Computed values

crystal; space group; case; method; result
WPt14Cu; P4/mmm, No. 123; -; r²SCAN; "permittivity at 633 nm (ε1) -24; permittivity at 633 nm (ε2) 29"
KGeH3 (potassium germyl); Pm, No. 6; Sb on the Ge site, site fraction 1/6; optB86b-vdW; "net spin moment of the cell 0.998 μB; largest spin moment on one atom 0.136 μB"
(101)-oriented L10 CuAu surface; -; CuAu-terminated, with CuAu beneath; r²SCAN; tensile surface stress averaged over directions 2.8 N/m
C12H36AlCl3O6S6; R-3, No. 148; -; r²SCAN+rVV10; "quadrupole coupling size (O) 10.7 MHz; highest NQR line (O) 3.20 MHz; field gradient Vzz (S) -21.6 ×10²¹ V/m²; field gradient's asymmetry (S) 0.58; quadrupole coupling size (S) 36.2 MHz; highest NQR line (S) 19.1 MHz"
MnAu5Zn4; P4/mmm, No. 123; -; r²SCAN; "colour CIELAB (L*) 85; colour CIELAB (a*) 5; colour CIELAB (b*) 4; colour CIELAB (C*) 7"
CaCu3Ga4; P4/mmm; -; r²SCAN; "interband ε2 (3 eV) 11; interband ε2 (5 eV) 5.1"
trigonal antimony triiodide; -; -; r²SCAN+rVV10; bulk modulus 13 GPa
FrCu3TiS4; P2_1/m, No. 11; -; r²SCAN; "energy above hull 0.0 meV/atom; density 4.72 g/cm³; formation energy with spin-orbit coupling -0.982 eV/atom"